Computed values

beryllium zinc sulfide (BeZnS2) [P-4m2]
functional: PET-OMAD-S (machine-learned potential)
unit cell volume: 66.29 Å³
number of formula units Z: 1

V2Cu2C [R-3m]
functional: PET-OMat-S (machine-learned potential)
cell volume (hexagonal axes): 177.0 Å³
number of formula units Z: 3

SrAlB4 [P6/mmm]
functional: DFT (r2SCAN)
cell volume V: 64.38 Å³
number of formula units Z: 1
volume per atom: 10.73 Å³

potassium gold telluride (K3AuTe) [Pnma]
functional: DFT (r2SCAN)
unit cell volume (20 atoms): 846.0 Å³

titanium nickel sulfide (TiNi4S4) [I-42m]
functional: MS1
unit-cell volume: 280.6 Å³
number of atoms in the cell: 18

KAsSe2 [Cc]
functional: optB86b-vdW
unit cell volume: 969.9 Å³
number of formula units Z: 8

1T-PtTe2
functional: DFT (LDA)
cell volume V (Z = 1): 70.49 Å³
volume per atom: 23.50 Å³

intermetallic TaNbCu3Ti3 [P4mm]
functional: DFT (r2SCAN)
unit cell volume (8 atoms): 122.0 Å³
volume per atom: 15.24 Å³

yttrium platinum germanide (Y2PtGe) [Amm2]
functional: DFT (r2SCAN)
cell volume (Z = 2): 181.3 Å³

Pt2Se3Te [P3m1]
functional: HSE06+D3(BJ)
unit cell volume: 119.6 Å³
number of formula units Z: 1

C15H11ClN2O3 [P-1]
functional: r2SCAN+rVV10
volume of the conventional unit cell: 669.4 Å³
number of formula units Z: 2

zinc-blende ZnS [F-43m]
functional: LAK
conventional cell volume (Z = 4): 162.3 Å³

Sn4S2SeTe [C2/m]
functional: DFT (LDA)
unit cell volume: 407.3 Å³
number of atoms in the cell: 16

SrTiTeO6 [P312]
functional: r2SCAN+rVV10
cell volume: 123.8 Å³
number of atoms in the cell: 9
volume per atom: 13.75 Å³

LiNbTeO6 [R3]
functional: DFT (r2SCAN)
volume of the unit cell (hexagonal axes, Z = 3): 306.2 Å³

tantalum oxide (Ta12O11) [I4/mmm]
functional: DFT (r2SCAN)
cell volume (46 atoms): 589.7 Å³
volume per atom: 12.82 Å³

mercury manganese iron oxide (HgMnFeO4) [Pc]
functional: PBE+U
volume of the unit cell: 171.6 Å³
number of formula units Z: 2

intermetallic InScCu4 [F-43m]
functional: hybrid DFT (HSE06)
conventional cell volume: 354.9 Å³
number of formula units Z: 4
volume per atom: 14.79 Å³

MnGe3S2Se2 [Imm2]
functional: MACE-MPA-0 (machine-learned potential)
cell volume V: 332.3 Å³
number of formula units Z: 2

gallium aluminum oxide (Ga2Al3O8) [C2/m]
functional: DFT (PBEsol)
unit cell volume: 254.0 Å³
number of formula units Z: 2

intermetallic Ca2Cu7Al3 [P2/m]
functional: DFT (r2SCAN)
unit-cell volume: 188.5 Å³
number of atoms in the cell: 12
volume per atom: 15.71 Å³

ZB InP
functional: PBEsol+D3(BJ)
unit cell volume: 200.6 Å³
number of atoms in the cell: 8

ordered PbS0.5Se0.5 [Pmm2]
functional: DFT (PBE)
unit-cell volume (4 atoms): 115.1 Å³

intermetallic Sc2RuNi [P4/mmm]
functional: DFT (r2SCAN)
volume of the conventional unit cell: 64.04 Å³
number of formula units Z: 1
volume per atom: 16.01 Å³